Formula  Space group  Functional  Energy offset between the first and second valence bands [eV]
triclinic C14H10O2  P-1, #2  r2SCAN+rVV10  0.00